Cd2Mg6SeS7 [P-4m2]; DFT-r2SCAN; unit-cell volume: 379.7 Å³; number of atoms in the cell: 16
NbK3S4 [R3m]; DFT-r2SCAN; unit-cell volume (hexagonal axes): 703.0 Å³; number of atoms in the cell: 24
GaAuHf [F-43m]; MACE-MPA-0 (machine-learned potential); unit-cell volume: 246.8 Å³; number of formula units Z: 4
alpha-aluminum hydride; PET-OMAD-S (machine-learned potential); unit-cell volume (hexagonal axes, Z = 6): 192.8 Å³